Compound, Space group, Method, Result
rock-salt yttrium bismuthide, Fm-3m, PBEsol with spin–orbit coupling, square root of the mean-square Fermi velocity 0.67 ×10⁶ m/s; density of states at the Fermi level for both spins 0.19 per eV per atom; electron–phonon coupling constant λ 0.14; λ_tr 0.15; energy below which phonons contribute 50% of the transport coupling constant λ_tr 17 meV; median phonon energy weighted by contribution to the resistivity at 77 K 11 meV
Co4Cu3O12, Im-3, r2SCAN+U, magnitude of e²qQ/h at the Co site 9.68 MHz; highest Co NQR frequency 2.07 MHz; O-site V_zz -11.0 ×10²¹ V/m²; O quadrupolar asymmetry parameter η_Q 0.00; magnitude of e²qQ/h at the O site 6.83 MHz; highest O NQR frequency 2.05 MHz
Nd7O4Se8V, Pbam, DFT (r2SCAN), hole effective density of states (Nv) at 300 K 5.5e+20 per cm³; spacing between the uppermost valence band and the next one of like spin 0.00 eV; energy spacing ΔE between the α- and β-spin valence-band tops 0.81 eV
B2CoGeO6, R-3, r2SCAN+U, shear modulus μ 98.5 GPa; E 251 GPa; Poisson's ratio (μ) 0.27; theoretical density 4.73 g/cc; modulus of hydrostatic compression 177 GPa; universal elastic anisotropy (A_U) 0.89